We ran PET-OMat-S (machine-learned potential) on orthorhombic Co4 Ga3 V1 (Cmcm, orthorhombic) and found that its cell volume (Z = 4) is 383.9 Å³.

When monoclinic Al2 Ga1 N3 (Cm, monoclinic) is calculated with PBEsol, the cell volume is 258.3 Å³ and the number of formula units Z is 4.

We ran r²SCAN on Na2AmO3 (C2/c) and found that its cell volume is 664.3 Å³ and its number of formula units Z is 8.

When tetragonal Ga1 Pt1 (P4/mmm, tetragonal) is calculated with r²SCAN, the cell volume (Z = 1) is 29.68 Å³.

When cubic K2 S1 (Fm-3m, cubic) is calculated with r²SCAN-L, the cell volume is 398.6 Å³ and the number of atoms in the cell is 12.

We ran PBE+D3(BJ) on orthorhombic Mo1 Nb1 S8 Sn2 (Pmm2, orthorhombic) and found that its cell volume is 244.9 Å³ and its number of formula units Z is 1.

When trigonal Rb1 Rh2 Te6 V1 (P-31m, trigonal) is calculated with r²SCAN+rVV10, the cell volume is 328.5 Å³, the number of formula units Z is 1 and the volume per atom is 32.85 Å³.

When ReO3-type AlF3 is calculated with r²SCAN, the cell volume (Z = 1) is 46.48 Å³.